First-principles data

Crystal, Space group, Method, Result
Ca2 Fe1 O6 Ta1, "P4/mmm, tetragonal", r2SCAN, conventional cell volume 122.3 Å³; number of formula units Z 1
CaPb3Dy2Ta2O12, Pc, r2SCAN, conventional cell volume (Z = 2) 571.6 Å³
Hg3 S4 Zn1, "Amm2, orthorhombic", Stillinger-Weber (force field), cell volume 379.9 Å³; number of formula units Z 2
Sb2O3, Cmc21, r2SCAN+rVV10, conventional cell volume 344.2 Å³; number of formula units Z 4; volume per atom 17.21 Å³
Ba1 La3 Te4, "Cmmm, orthorhombic", PBEsol, volume of the conventional unit cell (16 atoms) 549.8 Å³
2H-niobium diselenide, "P6₃/mmc, hexagonal", r2SCAN+rVV10, cell volume V (Z = 2) 134.0 Å³; volume per atom 22.33 Å³
Cl6 In1 K1 Rb2, "Fm3̄m, cubic", r2SCAN+rVV10, unit-cell volume 1254 Å³; number of formula units Z 4
Ag3Ge, Pm-3m, PBE, conventional cell volume (Z = 1) 71.57 Å³
Pb2 S1 Te1, "P4/mmm, tetragonal", LDA, unit cell volume (4 atoms) 114.3 Å³
As2 Li4 Sr1, "R3̄m, rhombohedral", r2SCAN+SOC, "unit cell volume (hexagonal axes, Z = 3) 403.3 Å³; volume per atom 19.20 Å³"
Al4 Co1 Ni2 Pt1, "P4mm, tetragonal", r2SCAN, unit cell volume (Z = 1) 98.71 Å³
CsLiF2, C2/c, r2SCAN, unit cell volume 566.4 Å³; number of atoms in the cell 32